Calculated properties

rhombohedral La-Ni compound LaNi₄ in R3̄m | r²SCAN | surface energy for the energetically favored orientation and termination: 0.51 J m-2 | work function of the most stable termination of the lowest-energy surface: 2.18 eV
cubic Sc-Pd-Cu compound ScPd₆Cu in Fm3̄m | r²SCAN | surface energy for the energetically favored orientation and termination: 1.26 J m-2 | work function of the most stable termination of the lowest-energy surface: 5.00 eV